First-principles data

formula; symmetry; case; method; remark; formation energy [eV/atom]; experiment
ZrAgZn; P-6m2; -; DFT-LDA; -; -0.25; -
cubic hafnium disulfide; Pa-3; -; r2SCAN+D3(BJ); -; -1.63; -
monoclinic MnCdH2F8; C2/m; -; r2SCAN+U+rVV10; -; -2.19; -
PrAgAl2; R-3m; -; r²SCAN; -; -0.45; -
Cd2In3GaO8; R-3m; -; RPA@r2SCAN; -; -1.75; -
rhombohedral Co15La2Li2; R-3m; -; r²SCAN; -; 0.03; -
tetragonal Al3Pd12Ti; P4/mmm; -; r²SCAN; -; -0.63; -
rhombohedral PtNiO2; R-3m; -; r2SCAN+U; -; -0.90; -
rhombohedral Ag5H4F; R-3m; -; r²SCAN; -; 0.00; -
KNb3O8; Cmmm; -; r²SCAN; -; -2.76; -
trigonal Ti3TeCl7; P3m1; -; r2SCAN+U+rVV10; -; -1.70; -
Hf3Ga2Sb; Pbcm; -; r²SCAN; -; -0.62; -
tetragonal Cr4Ti4CN3; I4mm; -; r²SCAN; -; -1.04; -
MnPdGe2; P21/c; -; r²SCAN; -; -0.26; -
rhombohedral Re10VTiN6; R3m; -; r²SCAN; -; -0.41; -
rhombohedral NbAlMg2O6; R3; -; HSE; -; -2.87; -
Co2ZrSi2; I4/mmm; -; r²SCAN; -; -0.77; -
tetragonal ZnPtAgHf; I-4m2; -; HSE; -; -0.54; -
tetragonal Rh2YP2; P4/nmm; -; SCAN; doubtful: it includes the strain energy of another functional's geometry; -1.22; -
CsSbS2; P21/c; -; vdW-DF-cx; -; -0.80; -
monoclinic Mn2Li6ON2S; Pc; -; r²SCAN; -; -1.09; -
hexagonal Bi2In6Co; P-62m; -; r2SCAN+rVV10; -; 0.07; -
hexagonal In2TlMg3Gd3; P-62m; -; r²SCAN; -; -0.46; -
triclinic C14H24Cu2O18; P-1; -; r2SCAN+rVV10; -; -0.77; -
rhombohedral VTl3Na3Br8; R-3m; -; r2SCAN+U+rVV10; -; -1.30; -
tetragonal Ir4VMg3; P4/mmm; -; r²SCAN; -; -0.50; -
beta-potassium chromate; -; -; revPBE+D3; -; -2.02; formation enthalpy -1403.7 kJ/mol (298 K)
Y4BiSb2As; P2/m; -; r2SCAN+rVV10; -; -1.41; -
Sr2.238Ca0.762SnO; Pm-3m; random alloy; r2SCAN+rVV10; -; -1.76; -
tetragonal RhGe2; I4/mcm; -; RPA@r2SCAN; doubtful: it includes the strain energy of another functional's geometry; -0.26; -
rhombohedral HgPb4S2Se3; R3m; -; HSE; -; -0.37; -
tetragonal In4TiMg2; I4/mmm; -; r²SCAN; -; -0.17; -